With LDA, we obtain for Na4Ag4Se2TeS in I4mm a unit-cell volume of 493.5 Å³, a number of atoms in the cell of 24 and a volume per atom of 20.56 Å³.
Calculations on Mo2WTa in P2/m with MACE-MPA-0 (machine-learned potential) yield a unit-cell volume (4 atoms) of 65.49 Å³.
With revTPSS, we obtain for Au5Ba in P6/mmm a unit-cell volume (6 atoms) of 129.0 Å³.
With r2SCAN+rVV10, we obtain for TaCI in C2/m a unit-cell volume of 233.5 Å³ and a number of formula units Z of 4.
Calculations on magnesium boron nitride (Mg3BN3) in P6_3/m with r2SCAN yield a unit-cell volume of 141.1 Å³ and a number of atoms in the cell of 14.
With MS2, we obtain for InTe in Fm-3m a unit-cell volume of 233.2 Å³, a number of atoms in the cell of 8 and a volume per atom of 29.15 Å³.
Calculations on Al4Ga3InSb8 in R3m with HSE06 yield a unit-cell volume (hexagonal axes) of 1434 Å³ and a number of atoms in the cell of 48.
With rev-vdW-DF2, we obtain for VMoReSe5Te in Cm a unit-cell volume (Z = 2) of 380.9 Å³.
With r2SCAN, we obtain for PrGa4 in Imma a unit-cell volume of 400.2 Å³, a number of formula units Z of 4 and a volume per atom of 20.01 Å³.
Calculations on In5Cu2Sr in C2/m with PBEsol yield a unit-cell volume (16 atoms) of 358.4 Å³ and a volume per atom of 22.40 Å³.
Calculations on Cu3Ni6Ru4Co2 in C2/m with HSE06 (remark: doubtful: the run may have ended in a false, metastable or unconverged electronic or spin state) yield a unit-cell volume of 368.2 Å³, a number of formula units Z of 2 and a volume per atom of 12.27 Å³.
With r2SCAN, we obtain for gallium oxide (Ga2O3) in C2/c a unit-cell volume (Z = 16) of 828.0 Å³.